First-principles data

formula & symmetry & functional & result \\
\hline
EuB6 & Pm-3m & DFT-r2SCAN & unit cell volume (7 atoms) 71.54 Å³ \\
Nb3HfO8 & Immm & DFT-PBEsol & unit cell volume 571.3 Å³; number of atoms in the cell 48 \\
LaPaS4 & R-3m & r2SCANh & unit cell volume (hexagonal axes, Z = 3) 435.2 Å³ \\
InGa3N4 & P-4m2 & DFT-r2SCAN & unit cell volume 98.70 Å³; number of formula units Z 1 \\
LiMnRuAs & Cmme & DFT-r2SCAN & unit cell volume (16 atoms) 222.9 Å³; volume per atom 13.93 Å³ \\
Na2Be4(B2O5)(BO3)2 & P1 & vdW-DF-cx & unit cell volume 1631 Å³; number of atoms in the cell 168 \\
BaAg2O2 & I4_1/amd & HSEsol & unit cell volume 359.4 Å³; number of formula units Z 4; volume per atom 17.97 Å³ \\
B4SbAs3 & P-43m & PET-OMAD-S (machine-learned potential) & unit cell volume (Z = 1) 117.0 Å³ \\
TlBiSe2 & R-3m & DFT-PBE & unit cell volume (hexagonal axes, Z = 3) 370.1 Å³ \\
Na2Fe3Si3 & P21/m & DFT-r2SCAN & unit cell volume (Z = 2) 257.9 Å³ \\
LuRu3B2 & P6/mmm & DFT-r2SCAN & unit cell volume 77.04 Å³; number of formula units Z 1 \\
Au3ZnSb2 & I4/mmm & DFT-r2SCAN & unit cell volume (Z = 2) 262.6 Å³ \\